Computed values

DFT-r2SCAN predicts that LaEuCuO4 (No. 107) has a splitting between the top valence band and the next same-spin band of 0.02 eV.
r2SCAN+U gives brownmillerite Ca2Cr2O5 a splitting between the top valence band and the next same-spin band of 0.00 eV.
DFT-r2SCAN gives MgVN2 (No. 13) a splitting between the top valence band and the next same-spin band of 0.19 eV.
r2SCAN+U predicts that MgMnF4 (No. 15) has a splitting between the top valence band and the next same-spin band of 0.03 eV.
r2SCAN+U predicts that Sr3LaFe2O8 (No. 38) has a splitting between the top valence band and the next same-spin band of 0.71 eV.
r2SCAN+U gives Rb2Ni2TeO6 (No. 12) a splitting between the top valence band and the next same-spin band of 0.00 eV.
r2SCAN+U gives Na2CoGeO4 (No. 31) a splitting between the top valence band and the next same-spin band of 0.00 eV.
DFT-r2SCAN predicts that NaCa3IrO6 (No. 167) has a splitting between the top valence band and the next same-spin band of 0.00 eV.
DFT-r2SCAN gives LiGdAuIn (F-43m) a splitting between the top valence band and the next same-spin band of 0.38 eV.
r2SCAN+rVV10 predicts that Rb4CePm3S8 (R-3m) has a splitting between the top valence band and the next same-spin band of 1.96 eV and a ΔE to VB top of opposite spin of 1.94 eV.
r2SCAN+rVV10 gives CsMnSe2 (No. 15) a splitting between the top valence band and the next same-spin band of 0.04 eV.
r2SCAN+rVV10 gives Cs2Cu2US4 (No. 12) a splitting between the top valence band and the next same-spin band of 0.37 eV.
r2SCAN+U predicts that Li2MnFe(BO3)2 (No. 9) has a splitting between the top valence band and the next same-spin band of 0.00 eV.
r2SCAN+U predicts that CsCeZn2Br8 (No. 148) has a splitting between the top valence band and the next same-spin band of 0.30 eV and a ΔE to VB top of opposite spin of 0.30 eV.
r2SCAN+U gives CrTi2O5 (P-1) a splitting between the top valence band and the next same-spin band of 0.17 eV.
r2SCAN+U predicts that Sr3Sn2MoO9 (No. 12) has a splitting between the top valence band and the next same-spin band of 0.00 eV.